Calculated properties

r²SCAN predicts that a single magnesium impurity atom in cubic V3Si (remark: it replaces V; with a chemical potential of -0.28 eV for the replaced atom) has a heat of solution from its element of 1.42 eV.